MgPt$_{9}$In$_{2}$ (space group P4/mmm, #123) was studied in r2SCAN, where its hull distance equals 2 meV per atom, its E$_{coh}$ equals 5.30 eV atom⁻¹, its D(E$_{F}$) equals 0.77 per eV per atom, its bare Sommerfeld coefficient equals 21.7 mJ/(mol K²), its theoretical density equals 17.56 g cm⁻³ and its heat of formation with spin-orbit effects included equals -0.464 eV atom⁻¹.

Within r2SCAN, V4Cr2Ge3C3 (space group C2/c) is found to have a hull distance of 31 meV per atom, an E$_{coh}$ of 5.38 eV atom⁻¹, a D(E$_{F}$) of 0.62 per eV per atom, a bare Sommerfeld coefficient of 17.6 mJ/(mol K²) and a theoretical density of 6.66 g cm⁻³.